At the r2SCAN level, ordered CaSe0.5S0.5 (R-3m) shows a highest phonon frequency of 319 cm-1, a highest longitudinal phonon frequency at gamma of 318 cm-1, a mean phonon frequency of 175 cm-1, a Debye temperature of the mean phonon frequency of 336 K, a widest phonon gap of 0 cm-1 and a zero point energy of 32.6 meV/atom. At the r2SCAN level, K2Zr(NH2)6 (R-3c) shows a highest phonon frequency of 3520 cm-1, a highest longitudinal phonon frequency at gamma of 3520 cm-1, a mean phonon frequency of 1075 cm-1, a Debye temperature of the mean phonon frequency of 2062 K, a widest phonon gap of 1804 cm-1 and a zero point energy of 199.9 meV/atom. At the r²SCAN+rVV10 level, Ba2AlGeP (P2_1/m) shows a highest phonon frequency of 464 cm-1, a highest longitudinal phonon frequency at gamma of 463 cm-1, a mean phonon frequency of 153 cm-1, a Debye temperature of the mean phonon frequency of 294 K, a widest phonon gap of 124 cm-1 and a zero point energy of 28.5 meV/atom. At the r2SCAN level, tetragonal lanthanum oxychloride shows a highest phonon frequency of 536 cm-1, a highest longitudinal phonon frequency at gamma of 536 cm-1, a mean phonon frequency of 222 cm-1, a Debye temperature of the mean phonon frequency of 425 K, a widest phonon gap of 43 cm-1 and a zero point energy of 41.2 meV/atom. According to r2SCAN, CrVS3 (P21/m) has a highest phonon frequency of 426 cm-1, a highest longitudinal phonon frequency at gamma of 419 cm-1, a mean phonon frequency of 251 cm-1, a Debye temperature of the mean phonon frequency of 482 K, a widest phonon gap of 0 cm-1 and a zero point energy of 46.7 meV/atom. At the r2SCAN level, BaZn(SeO3)2 (P2_1/c) shows a highest phonon frequency of 864 cm-1, a highest longitudinal phonon frequency at gamma of 864 cm-1, a mean phonon frequency of 326 cm-1, a Debye temperature of the mean phonon frequency of 625 K, a widest phonon gap of 156 cm-1 and a zero point energy of 60.6 meV/atom. According to r2SCAN, CrUSe3 (Pnma) has a highest phonon frequency of 245 cm-1, a mean phonon frequency of 134 cm-1, a Debye temperature of the mean phonon frequency of 257 K, a widest phonon gap of 23 cm-1, a zero point energy of 24.9 meV/atom and an isochoric specific heat at 298 K of 0.227 J/(g K). At the r2SCAN level, CaZn3O4 (Cm) shows a highest phonon frequency of 595 cm-1, a highest longitudinal phonon frequency at gamma of 591 cm-1, a mean phonon frequency of 308 cm-1, a Debye temperature of the mean phonon frequency of 591 K, a widest phonon gap of 13 cm-1 and a zero point energy of 57.3 meV/atom.